When RuRhGaSn (F-43m) is calculated with HSE06, the calculated band gap is 0.00 eV.
We ran HSE06 on C8H8N2O3 (P-1) and found that its calculated band gap is 3.93 eV.
We ran HSE06 on CsCrO3F (Cc) and found that its calculated band gap is 4.44 eV.
When Cu2SiO3 (Cmcm) is calculated with r2SCAN, the calculated band gap is 1.65 eV.
When In3GaB2As6 (P3m1) is calculated with MS-B86bl, the calculated band gap is 0.00 eV.
When Mn2CrSe6 (C2/m) is calculated with HSE06, the calculated band gap is 0.00 eV.
We ran HSE06+D3(BJ) on C17H15AsO4 (P1) and found that its calculated band gap is 3.97 eV.
We ran r2SCANh on Rb2CuAgZn2S4 (C2/m) and found that its calculated band gap is 3.07 eV.
When InSbSe (P3m1) is calculated with HSE06, the calculated band gap is 0.36 eV.
When LaAuTe2 (C2/m) is calculated with GW (G0W0@r2SCAN), the calculated band gap is 1.08 eV.
We ran HSE06 on FeGeOTe (P4/nmm) and found that its calculated band gap is 0.18 eV.
We ran HSEsol on SrNiGa6 (P4/mmm) and found that its calculated band gap is 0.00 eV.
When Mg3ZnO4 (C2/m) (-1.6% biaxial strain in the (010) plane) is calculated with r2SCAN, the calculated band gap is 4.21 eV.
When Co2TaSi2 (I4/mmm) is calculated with HSE06, the calculated band gap is 0.00 eV.
We ran PBEsol0+SOC on YO2 (C2/m) and found that its calculated band gap is 6.40 eV.
When ordered In0.8Al0.2N (Imm2) is calculated with PBEsol (remark: doubtful: the gap is so narrow that the bands may be crossed or inverted), the calculated band gap is 0.05 eV.